First-principles data

When the (110) facet of SnSi₂Ge₃ (space group Cmc2₁) (H-terminated 7.9 Å slab) is calculated with r²SCAN, the surface energy γ relative to the bulk crystal and gas-phase H₂ is 0.223 J m⁻².